Simulation summary

formula; symmetry; system; theory; surface energy per unit area [J/m^2]
LiErO2; I41/amd; (101) surface, ending in Li over O; r2SCAN; 0.98
M'-YbTaO4(001); -; terminated by a half layer of O over O, YbTa, O and 2 O; r2SCAN; 1.28
double perovskite Ba2ZnMoO6(110); -; terminated by 2 O over Ba2ZnMoO2; r2SCAN; 0.91
LiHo3GeS7(10-10); P6_3; -; r2SCAN; 0.69
Ba2Te3Se3; Cm; (110) surface; r2SCAN; 0.30
BaCaTi2O6(100); Amm2; -; r2SCAN; 1.10
Y2Cu7(10-14); R-3m; -; r2SCAN; 1.46
Ba2Pd6GeAs; R-3m; (11-20) surface, 6.7 Å film; PBEsol; 0.96